First-principles data

Task: estimate the SevenNet-0 (machine-learned potential) result for TiTaNiGe5 (P4/mmm).
Answer: unit cell volume (Z = 1) 127.1 Å³

Task: estimate the r2SCAN+rVV10 result for Au2Bi3 (C2/c).
Answer: unit cell volume 550.8 Å³ and number of atoms in the cell 20

Q: What does PET-MAD-S 1.6+D3(BJ) (machine-learned potential) give for KCuC2 (P4/mmm)?
A: The unit cell volume (Z = 1) is 87.20 Å³ and the volume per atom is 21.80 Å³.

Q: What does r²SCAN give for Sr2Pt2In3Sn (Cm)?
A: The unit cell volume (Z = 2) is 394.2 Å³.

Q: What does r²SCAN give for Ta2NbW3C5 (P1)?
A: The unit cell volume is 127.6 Å³, the number of formula units Z is 1 and the volume per atom is 11.60 Å³.

Q: What does GAM give for Be2CdZnSe4 (P3m1)?
A: The unit cell volume is 183.6 Å³, the number of formula units Z is 1 and the volume per atom is 22.95 Å³.

Task: estimate the PET-OMat-S (machine-learned potential) result for Co2Pt2Ni3 (R-3m).
Answer: unit cell volume (hexagonal axes) 263.1 Å³ and number of formula units Z 3

Q: What does r2SCAN+rVV10 give for In16Nb15MoO48 (P1)?
A: The unit cell volume is 1339 Å³, the number of atoms in the cell is 80 and the volume per atom is 16.74 Å³.

Q: What does r²SCAN give for Sc2NiP (P21/m)?
A: The unit cell volume (8 atoms) is 134.2 Å³.

Q: What does HSE06 give for TiTa2O7 (P-1)?
A: The unit cell volume is 795.6 Å³ and the number of atoms in the cell is 60.

Q: What does vdW-DF give for Hf4SnC2Se (P-6m2)?
A: The unit cell volume is 139.6 Å³, the number of atoms in the cell is 8 and the volume per atom is 17.45 Å³.

Q: What does SevenNet-l3i5 (machine-learned potential) give for Sr2TiPbO6 (Amm2)?
A: The unit cell volume is 287.8 Å³ and the number of atoms in the cell is 20.

Q: What does PET-OMAD-S (machine-learned potential) give for alpha-Zr2N2S?
A: The unit cell volume (Z = 1) is 71.01 Å³.

Q: What does GGA-PBEsol give for Pt4Ni3Ga (I4/mmm)?
A: The unit cell volume is 210.9 Å³ and the number of atoms in the cell is 16.

Task: estimate the PET-OMat-S (machine-learned potential) result for Ta5Rh (P4/mmm).
Answer: unit cell volume (Z = 1) 105.1 Å³

Q: What does r2SCAN+U+rVV10 give for nickel nitrate (P-1)?
A: The unit cell volume is 405.0 Å³ and the number of formula units Z is 4.

Task: estimate the r²SCAN result for NiV9O15 (P-1).
Answer: unit cell volume (50 atoms) 494.5 Å³

Task: estimate the GGA-PBEsol result for Sc4AsSb2Bi (P2/m).
Answer: unit cell volume (Z = 1) 189.1 Å³

Task: estimate the PET-MAD-S 1.6 (machine-learned potential) result for Mg3F2Br4 (I4/mmm).
Answer: unit cell volume 456.7 Å³ and number of formula units Z 2

Task: estimate the r²SCAN result for lithium tetrafluoroaluminate (Imm2).
Answer: unit cell volume 191.2 Å³ and number of formula units Z 2

Q: What does rev-vdW-DF2 give for ferroelectric tin thiohypodiphosphate?
A: The unit cell volume (Z = 2) is 458.8 Å³.

Task: estimate the r²SCAN result for Nb2RuCo3 (R-3m).
Answer: unit cell volume (hexagonal axes, 18 atoms) 236.9 Å³ and volume per atom 13.16 Å³

Task: estimate the rSCAN result for half-Heusler TiNiSn (F-43m).
Answer: unit cell volume 205.0 Å³, number of formula units Z 4 and volume per atom 17.09 Å³

Q: What does r2SCAN+SOC give for MgYPt2 (Fm-3m)?
A: The unit cell volume is 298.2 Å³ and the number of atoms in the cell is 16.